First-principles data

According to r2SCAN, CaAu₃Ge [P4/nmm, no. 129] has a real part of the dielectric function at 633 nm of -13 and an imaginary dielectric function ε2(633 nm) of 16.
At the r2SCAN level, Zr₂FeRh [P4/mmm, no. 123] shows a real part of the dielectric function at 633 nm of 0.81 and an imaginary dielectric function ε2(633 nm) of 18.
According to r2SCAN, Mg2Si [Pnma] has a real part of the dielectric function at 633 nm of 23 and an imaginary dielectric function ε2(633 nm) of 28.
At the r2SCAN level, Cr₅B₂P [I4/mcm, no. 140] shows an imaginary dielectric function ε2(633 nm) of 25.
According to r2SCAN, AlB2-type MgB₂ [P6/mmm, no. 191] has a real part of the dielectric function at 633 nm of -4.7 and an imaginary dielectric function ε2(633 nm) of 3.5.
At the r2SCAN level, Cu₈ZnAl₄ [Pmm2, no. 25] shows a real part of the dielectric function at 633 nm of -14 and an imaginary dielectric function ε2(633 nm) of 22.
According to r2SCAN, NiAu₆Zn₁₂ [R3̄m, no. 166] has a real part of the dielectric function at 633 nm of -14 and an imaginary dielectric function ε2(633 nm) of 33.
According to r2SCAN, Sm₄Co₃Ga₁₆ [P4/mmm, no. 123] has a real part of the dielectric function at 633 nm of 5.3 and an imaginary dielectric function ε2(633 nm) of 31.
At the r2SCAN level, Ba₄Bi₃ZnO₁₂ [Im3̄m, no. 229] shows a real part of the dielectric function at 633 nm of 4.9 and an imaginary dielectric function ε2(633 nm) of 0.85.
At the r2SCAN level, Ag3Au4Ga [Immm] shows a real part of the dielectric function at 633 nm of -16 and an imaginary dielectric function ε2(633 nm) of 7.4.
According to r2SCAN, Sc5HfPt6 [Immm] has a real part of the dielectric function at 633 nm of -6.3 and an imaginary dielectric function ε2(633 nm) of 7.5.
At the r2SCAN level, CaIrSn [Pnma] shows a real part of the dielectric function at 633 nm of -6.3 and an imaginary dielectric function ε2(633 nm) of 19.
According to r2SCAN, AgScTe2O8 [Cmmm] has a real part of the dielectric function at 633 nm of 5.0 and an imaginary dielectric function ε2(633 nm) of 1.9.
At the r2SCAN level, NbCuGa [I4/mmm, no. 139] shows a real part of the dielectric function at 633 nm of 5.3 and an imaginary dielectric function ε2(633 nm) of 21.
According to r2SCAN, Ag7Zn5Sn [Imm2] has a real part of the dielectric function at 633 nm of -24 and an imaginary dielectric function ε2(633 nm) of 29.
At the r2SCAN level, Ti6Be23 [Fm-3m] shows a real part of the dielectric function at 633 nm of 2.0 and an imaginary dielectric function ε2(633 nm) of 24.
According to r2SCAN, Y₂RuPd [P4/mmm, no. 123] has a real part of the dielectric function at 633 nm of 0.56 and an imaginary dielectric function ε2(633 nm) of 13.
At the r2SCAN level, ScVRu₂ [Fm3̄m, no. 225] shows a real part of the dielectric function at 633 nm of 0.80 and an imaginary dielectric function ε2(633 nm) of 36.
At the r2SCAN level, La2Cu6P5 [I4/mmm] shows a real part of the dielectric function at 633 nm of 1.4 and an imaginary dielectric function ε2(633 nm) of 8.9.
At the r2SCAN level, Mg₂NiIn [P6₃/mmc, no. 194] shows a real part of the dielectric function at 633 nm of -3.0 and an imaginary dielectric function ε2(633 nm) of 19.
At the r2SCAN level, Pu3Ga [Pm-3m] shows a real part of the dielectric function at 633 nm of -3.9 and an imaginary dielectric function ε2(633 nm) of 31.
At the r2SCAN level, PtCuAu [I4mm, no. 107] shows a real part of the dielectric function at 633 nm of -11 and an imaginary dielectric function ε2(633 nm) of 19.
According to r2SCAN, Ba₃AgAu₃ [Imm2, no. 44] has a real part of the dielectric function at 633 nm of -3.7 and an imaginary dielectric function ε2(633 nm) of 11.
At the r2SCAN level, YSc₅Ni₄ [P4/mmm, no. 123] shows a real part of the dielectric function at 633 nm of -2.0 and an imaginary dielectric function ε2(633 nm) of 9.7.
According to r2SCAN, ZrNi₄B₄ [P4₂/nmc, no. 137] has a real part of the dielectric function at 633 nm of -0.78 and an imaginary dielectric function ε2(633 nm) of 24.
At the r2SCAN level, TiTaFe₂ [Fm3̄m, no. 225] shows a real part of the dielectric function at 633 nm of 5.2 and an imaginary dielectric function ε2(633 nm) of 27.
At the r2SCAN level, Ba₂AuZn₆Ga [C2/m, no. 12] shows a real part of the dielectric function at 633 nm of -6.5 and an imaginary dielectric function ε2(633 nm) of 22.
According to r2SCAN, La₂Ag₂In₃ [C2/m, no. 12] has a real part of the dielectric function at 633 nm of -5.2 and an imaginary dielectric function ε2(633 nm) of 21.
According to r2SCAN, La₂Pt₄AgSi₃ [P4̄m2, no. 115] has a real part of the dielectric function at 633 nm of -0.64 and an imaginary dielectric function ε2(633 nm) of 12.
According to r2SCAN, GaAl5 [Cmmm] has a real part of the dielectric function at 633 nm of -62 and an imaginary dielectric function ε2(633 nm) of 37.
At the r2SCAN level, Mg₄Bi [I4/m, no. 87] shows a real part of the dielectric function at 633 nm of -22 and an imaginary dielectric function ε2(633 nm) of 25.
At the r2SCAN level, CaIrSn₃ [I4mm, no. 107] shows a real part of the dielectric function at 633 nm of -0.16 and an imaginary dielectric function ε2(633 nm) of 18.